| Crystal | Symmetry | Theory | Result |
|---|---|---|---|
| TiTa3NbC5 | R3m, No. 160 | PET-OMat-S (machine-learned potential) | conventional cell volume (hexagonal axes, 30 atoms) 332.5 Å³ |
| Cd2AlGaAs2S2 | Pm, No. 6 | HSE06 | conventional cell volume 192.1 Å³; number of formula units Z 1 |
| Cd3SSe2 | Cc | r2SCAN | conventional cell volume (24 atoms) 663.2 Å³ |
| BaPbTi2O6 | Pmm2, No. 25 | r2SCAN | conventional cell volume 129.7 Å³; number of atoms in the cell 10 |
| Na4Ca4As3P | P-43m, No. 215 | r2SCAN | conventional cell volume (12 atoms) 325.4 Å³ |
| Ca6Sn2NF | Fm-3m, No. 225 | LDA | conventional cell volume (40 atoms) 868.6 Å³ |
| Cs2Cu2HfSe4 | P1 | MACE-MPA-0+D3(BJ) (machine-learned potential) | conventional cell volume (18 atoms) 519.5 Å³ |
| Ru5Si3 | P6_3/mcm, No. 193 | r2SCAN | conventional cell volume (Z = 2) 210.6 Å³; volume per atom 13.16 Å³ |
| Re3N | P-6m2, No. 187 | optB88-vdW | conventional cell volume 49.74 Å³; number of formula units Z 1; volume per atom 12.44 Å³ |
| TaNb4C5 | C2/m, No. 12 | PBEsol | conventional cell volume 219.9 Å³; number of atoms in the cell 20 |
| Ga3Sc2AlP3N3 | Cm, No. 8 | PBEsol | conventional cell volume 381.7 Å³; number of formula units Z 2; volume per atom 15.90 Å³ |
| BeP2 | I-42d | r2SCAN+rVV10 | conventional cell volume (24 atoms) 412.6 Å³ |
| BaSrZn | P4/nmm | rev-vdW-DF2 | conventional cell volume 231.5 Å³; number of formula units Z 2; volume per atom 38.58 Å³ |
| Ga6N3P2As | P3m1, No. 156 | PET-OMat-S (machine-learned potential) | conventional cell volume (12 atoms) 197.6 Å³ |
| TaW2MoSi8 | P2/m, No. 10 | PET-MAD-S 1.6 (machine-learned potential) | conventional cell volume 162.6 Å³; number of atoms in the cell 12 |
| BaAl2Ga2O7 | P63/m | r2SCAN | conventional cell volume (24 atoms) 293.5 Å³; volume per atom 12.23 Å³ |